Simulation summary

We ran r²SCAN+rVV10 on SrNiSn2Ge (I4mm) and found that its conventional cell volume is 222.8 Å³, its number of formula units Z is 2 and its volume per atom is 22.28 Å³.

When ZnGeP$_2$ (P$\bar{4}$m2) is calculated with optB86b-vdW, the conventional cell volume is 81.20 Å³ and the number of formula units Z is 1.

We ran DFT-HSE06 on V2Sn (I4/mmm) and found that its conventional cell volume (Z = 2) is 92.53 Å³.

We ran DFT-r2SCAN on Nb9Mo7 (Pm-3m) and found that its conventional cell volume (16 atoms) is 269.3 Å³.

When LiSrP (P6$_3$/mmc) is calculated with DFT-HSE06, the conventional cell volume (Z = 2) is 132.3 Å³.

When Pd$_2$Sn$_3$ (P$\bar{3}$m1) is calculated with HISS, the conventional cell volume (5 atoms) is 105.7 Å³.

When delta-TiH$_2$ is calculated with r²SCANh, the conventional cell volume is 84.72 Å³, the number of formula units Z is 4 and the volume per atom is 7.060 Å³.

When Hg$_2$ZnSSe$_2$ (Cm) is calculated with DFT (LDA), the conventional cell volume (Z = 2) is 298.0 Å³.

When SrRuO$_5$ (P4/nmm) is calculated with DFT-r2SCAN, the conventional cell volume is 216.7 Å³, the number of atoms in the cell is 14 and the volume per atom is 15.48 Å³.

We ran PET-OMAD-S+D3(BJ) (machine-learned potential) on Sc$_2$GaN$_3$ (C2/c) and found that its conventional cell volume is 249.2 Å³ and its number of atoms in the cell is 24.

We ran DFT-r2SCAN on Zn$_2$BiSb$_3$ (P4$_1$) and found that its conventional cell volume is 772.1 Å³, its number of atoms in the cell is 24 and its volume per atom is 32.17 Å³.

When Sr$_2$Ag$_6$ZnIn (C2/m) is calculated with DFT-r2SCAN, the conventional cell volume is 493.0 Å³, the number of formula units Z is 2 and the volume per atom is 24.65 Å³.

We ran DFT (LDA) on CdHg$_6$Se$_2$Te$_5$ (R3m) and found that its conventional cell volume (hexagonal axes, Z = 3) is 1352 Å³ and its volume per atom is 32.19 Å³.

We ran PET-OMat-S (machine-learned potential) on Li$_2$Co$_3$TaO$_8$ (R$\bar{3}$m) and found that its conventional cell volume (hexagonal axes) is 415.4 Å³ and its number of formula units Z is 3.

When HfTi$_5$O$_6$ (P$\bar{6}$2m) is calculated with DFT-r2SCAN, the conventional cell volume (12 atoms) is 127.0 Å³ and the volume per atom is 10.58 Å³.

When H$_2$AsPZrO$_6$ (P3) is calculated with HSE06+D3, the conventional cell volume (Z = 1) is 145.1 Å³.

We ran r²SCAN+rVV10 on Hf$_6$ON$_2$ (P$\bar{3}$1m) and found that its conventional cell volume is 136.3 Å³ and its number of atoms in the cell is 9.

We ran DFT-r2SCAN on YbPd$_5$ (P6/mmm) and found that its conventional cell volume is 105.7 Å³ and its number of formula units Z is 1.

When HfRh$_2$Al$_5$ (Cm) is calculated with DFT-HSE06, the conventional cell volume is 251.1 Å³ and the number of formula units Z is 2.

When Ge6SSeTe4 (P3m1) is calculated with DFT (LDA), the conventional cell volume (Z = 1) is 287.1 Å³.

We ran DFT-PBE on CuSbTe$_2$ (R3m) and found that its conventional cell volume (hexagonal axes, 12 atoms) is 391.8 Å³ and its volume per atom is 32.65 Å³.

When Sc$_2$Te$_3$ (R$\bar{3}$m) is calculated with DFT (LDA), the conventional cell volume (hexagonal axes) is 409.7 Å³ and the number of atoms in the cell is 15.

We ran DFT-PBEsol on Mg$_3$S$_2$Se (R3m) and found that its conventional cell volume (hexagonal axes, 18 atoms) is 426.8 Å³.

When Na$_2$InF$_5$ (Cmcm) is calculated with DFT-r2SCAN, the conventional cell volume (32 atoms) is 515.2 Å³.